Calculated properties

AlNi2V (space group P4/mmm) by vdW-DF-cx => volume 11.7 Å³/atom
Cu4PdSr (space group F-43m) by SevenNet-0 (machine-learned potential) => volume 15.7 Å³/atom
CoGaNb (space group P-62m) by DFT-r2SCAN => volume 14.1 Å³/atom
Ag2CuGeSe4 (space group I-4) by DFT-r2SCAN => volume 24.0 Å³/atom
Ba2IrN2 (space group I4/mmm) by DFT-r2SCAN => volume 22.6 Å³/atom
Ga2OSc4 (space group Fd-3m) by DFT-r2SCAN => volume 17.3 Å³/atom
Tl2Mg(SO4)2·6H2O (space group P21/c) by DFT-r2SCAN => volume 10.9 Å³/atom
BHf2N (space group Cmcm) by DFT-r2SCAN => volume 12.3 Å³/atom